Computed values

P3Ti5 (space group Pnma, No. 62), fluorine in an interstitial position (F_i)
functional: DFT-r2SCAN
F binding energy (one added atom): 2.02 eV
volume change on inserting one F atom: 15.4 Å3
change in the cell's net magnetic moment due to a single fluorine interstitial: 0.00 μB